formula & space group & case & theory & mean atomic volume [Å³ per atom] \\
\hline
K₂Au₄AsP & No. 5 & I-4 ordered phase & DFT-PBEsol & 31.0 \\
FePt₃Ni₈ & No. 10 & under biaxial strain of -1.5% in the (100) plane & SevenNet-l3i5 (machine-learned potential) & 12.0 \\